crystal  symmetry  case  method  remark  result
Tl2HgGeTe4  I-42m  -  r2SCAN+rVV10  -  bulk modulus 28 GPa
NbSe4  P4/mcc  -  DFT (r2SCAN)  -  PDOS(E_F) of niobium 4d orbitals per eV per atom of Nb 0.48; PDOS(E_F) of selenium 4p orbitals per eV per atom of Se 0.15
monoclinic KCsCAs2  #12  SL with (m, n) = (2, 2)  r2SCAN+D3(BJ)  doubtful  m_e* 1.37 m0
SiCN2  Pmn21  -  LDA (VWN)  -  calculated bandgap energy 1.6 eV
monoclinic NpNa2N3  #12  -  DFT (r2SCAN)  -  crystal binding energy relative to isolated atoms 4.24 eV per atom; density ρ 6.43 g/cm³; formation energy E_f calculated with spin–orbit coupling (SOC) -0.807 eV per atom
monoclinic CaMnTiP3O12  #9  -  r2SCAN+U  -  Pugh ratio (K/G) 2.97; longitudinal speed of sound 7.68 km/s; transverse elastic wave velocity v_t 3.70 km/s; average elastic wave velocity v_m 4.16 km/s; Debye temperature T_D 529 K; minimum lattice thermal conductivity 1.5 W/mK
Rb2VCl4F2  C2/m  -  r2SCAN+U+rVV10  -  m_e* 31.00 m0
tetragonal NbLaS4  #88  -  PBEsol+DMFT  -  calculated bandgap energy 1.4 eV